First-principles data

CdTe (cadmium telluride), interstitial Be diffusion, zinc-blende, charge state +2 | RPA+ on r2SCAN's orbitals (remark: this method missed its lab check) | migration barrier (in all three dimensions) 0.76 eV
Y3Al5O12 (Ia-3d), Br migration by the interstitial mechanism, garnet, charge -1 | r²SCAN (remark: In r2SCAN a form with the displaced host atom further from the guest, or the host further rearranged, lies up to 0.9 eV below the lowest compact form) | migration barrier (in all three dimensions) 1.24 eV
ZnTe (zinc telluride), interstitial Pt diffusion, zinc-blende, charge state 0 | RPA+ on HSE06's orbitals (remark: this method missed its lab check) | migration barrier (in all three dimensions) 0.56 eV
C (Fd-3m), Fe migration by the interstitial mechanism, diamond-cubic, charge 0, unpaired electrons: 2 | r²SCAN | migration barrier (in all three dimensions) 1.11 eV
ferroelectric LiNbO3 (R3c), Li migration by the interstitial mechanism, charge: 1, path: the easiest | r2SCAN on a learned potential's paths | migration barrier 0.81 eV
ZnO (P63mc), Fe migration by the interstitial mechanism, wurtzite, charge +3, unpaired electrons: 5 | HSE (remark: In r2SCAN a form with the displaced host atom further from the guest, or the host further rearranged, lies up to 0.3 eV below the lowest compact form) | migration barrier (within the (0 0 1) plane) 1.20 eV
ZrO2 (zirconia), Ge–vacancy pair moving on the Zr sublattice, monoclinic, charge state -4 | r²SCAN (remark: this method missed its lab check) | migration barrier (along [0 0 1]) 2.57 eV
InSiSe3 (P-31m), Se migration by the vacancy mechanism, charge: -2, path: the easiest | HSE06 on a learned potential's paths | migration barrier 1.83 eV